First-principles data

Compound; Case; Method; Minimum optical phonon frequency ω_min at the Γ point (imaginary modes negative) [cm-1]
A15 AuTa₃; (001) biaxial strain, ε = -1%; GGA-PBEsol; 72.43